Computed values

| Compound | Symmetry | Case | Theory | Remark | Result |
|---|---|---|---|---|---|
| cadmium(II) selenide (CdSe) | R3m, #160 | - | r2SCAN + spin-orbit coupling | The undoped crystal's own electrons and holes change the coefficient by 10 μV/K or more up to 10¹⁸ per cm³ at 900 K, and the second set's often at heavier doping and lower temperature too. Those values hang on the gap, and on giving electrons and holes the same relaxation time. r2SCAN usually makes a gap too narrow. HSE06 gives these bands a gap of 1.44 eV | undoped Seebeck coefficient with scattering by density of states (600 K) -830 μV/K; undoped Seebeck coefficient with scattering by density of states (900 K) -547 μV/K |
| Cu3PSe2S2 | Pmn21 | - | r2SCAN meta-GGA | - | field gradient Vzz (P) -0.80 ×10²¹ V/m²; field gradient's asymmetry (P) 0.24; field gradient Vzz (S) 17.2 ×10²¹ V/m²; field gradient's asymmetry (S) 0.04; quadrupole coupling size (S) 28.8 MHz; highest NQR line (S) 14.4 MHz |
| CdZn$_{2}$HgSe$_{3}$Te | Cm, #8 | - | r2SCAN meta-GGA | - | mean electron mass 0.06 electron masses |
| CaMnFeF$_{6}$ | P4$_{2}$nm, #102 | - | r2SCAN+U | - | Curie temperature 33 K; mean field temperature 52 K; Curie Weiss temperature -50 K; magnon bandwidth 6.7 meV; spin wave stiffness 104 meV Å²; exchange stiffness 0.34 pJ/m |
| Ba2MnTe3 | Pnma | - | HSE06 hybrid DFT | - | calculated least direct gap 2.03 eV; calculated band gap with spin-orbit coupling 1.90 eV |
| K$_{2}$IrBr$_{4}$F$_{2}$ | C2/m, #12 | - | r2SCAN+rVV10 | - | energy above hull 26 meV/atom; cohesive energy 3.42 eV/atom; density 4.54 g/cm³; formation energy with spin-orbit coupling -1.531 eV/atom |
| Nb$_{3}$Mn$_{2}$Pd | P4/mmm, #123 | - | DFT (PBEsol) | - | energy of formation -0.17 eV per atom |
| Pb$_{4}$TeSe$_{3}$ | Cmmm, #65 | - | r2SCAN+rVV10 | - | hole mass (along c) 0.13 m_e; hole mass (along a) 0.14 m_e; hole mass (along b) 0.20 m_e |
| Fr$_{5}$IrO$_{6}$ | C2/m, #12 | - | HSE06 hybrid DFT | - | sizes of the largest moments within atomic spheres (Ir) 0.79 μB; sizes of the largest moments within atomic spheres (O) 0.21 μB |
| ZnSeTe (Te content 75%)/MgS$_{0.1875}$Se$_{0.75}$Te$_{0.0625}$ heterojunction grown on ZnSe$_{0.25}$Te$_{0.75}$(001) | - | - | HSE06 + spin-orbit coupling | - | electron barrier from the first layer into the second -0.0173 eV; hole barrier from the first layer into the second 1.36 eV; calculated first layer's gap 1.87 eV; calculated second layer's gap 3.21 eV |
| Sr$_{2}$Ga$_{3}$Al$_{4}$Sn | P$\bar{4}$m2, #115 | - | r2SCAN meta-GGA | - | field gradient Vzz (Sr) 1.64 ×10²¹ V/m²; field gradient's asymmetry (Sr) 0.37; quadrupole coupling size (Sr) 12.1 MHz; highest NQR line (Sr) 1.99 MHz; field gradient Vzz (Sn) -12.3 ×10²¹ V/m²; field gradient's asymmetry (Sn) 0.00 |
| Zr3AuAl3Si2 | P-62m | - | optB86b-vdW | - | volume 17.3 Å³ per atom |
| LaCuO3 | Pnma | - | r2SCAN meta-GGA | - | hole mass (along c) 0.39 m_e; hole mass (along a) 0.43 m_e; hole mass (along b) 4.2 m_e |
| ZnInAlTe$_{4}$ | I$\bar{4}$, #82 | - | r2SCAN+rVV10 | - | rms displacement at 298 K (Zn, c) 0.130 Å; rms displacement at 298 K (Zn, perpendicular to c) 0.128 Å; rms displacement at 298 K (In, c) 0.125 Å; rms displacement at 298 K (In, perpendicular to c) 0.118 Å; rms displacement at 298 K (Al, c) 0.112 Å; rms displacement at 298 K (Al, perpendicular to c) 0.124 Å |
| CoIrBi$_{6}$ | C2/m, #12 | - | r2SCAN+rVV10 | - | states at the Fermi level per eV per atom of its element (Co 3d) 0.043; states at the Fermi level per eV per atom of its element (Ir 5d) 0.025; states at the Fermi level per eV per atom of its element (Bi 6s) 0.002; states at the Fermi level per eV per atom of its element (Bi 6p) 0.044 |
| CaAl2Si2-type BaCd$_{2}$As$_{2}$ | - | - | r2SCAN+rVV10 | - | distance to the next valence band 0.00 eV |
| Sm2O2Te | I4/mmm | - | r2SCAN meta-GGA | - | shear modulus 40.9 GPa; Young's modulus 105 GPa; Poisson ratio 0.29; density 7.49 g/cm³; hydrostatic bulk modulus 81.1 GPa; universal anisotropy index 1.3 |
| BaNd2MnS5 | I4/mcm | - | r2SCAN and PBEsol+U | - | static permittivity 21.8 |
| Hf$_{2}$AlGe | P2$_{1}$/m, #11 | - | r2SCAN meta-GGA | - | states at Fermi level with spin-orbit coupling 0.45 per eV per atom |
| Mn$_{3}$B$_{7}$O$_{13}$Cl | F$\bar{4}$3c, #219 | - | r2SCAN+U | - | calculated band gap 4.34 eV |
| Ga$_{2}$AlAsTe$_{3}$ | Cm, #8 | n-type carriers | HSE06 + spin-orbit coupling | - | highest power factor over relaxation time (300 K) 9.7 ×10¹⁰ W/(m K² s); highest power factor over relaxation time (600 K) 30 ×10¹⁰ W/(m K² s); highest power factor over relaxation time (900 K) 55 ×10¹⁰ W/(m K² s) |
| Pt$_{2}$AgS$_{4}$ | I4$_{1}$/amd, #141 | $\mathrm{Br_{S}}$ center, substitution level 1/16 | v2-sregTM | - | density of states within about 0.4 eV of the Fermi level 0.412 states/eV per atom |
| Si$_{5}$C | P$\bar{4}$m2, #115 | $\mathrm{B_{C}}$ center, substitution level 1/8 | DFT-LDA | - | density of states within about 0.4 eV of the Fermi level 0.086 states/eV per atom |
| barium fluosilicate (BaSiF$_{6}$) | Fm$\bar{3}$m, #225 | (0 0 1) face, film 12.8 angstroms in thickness | HISS+SOC | - | surface ionization energy 10.76 eV |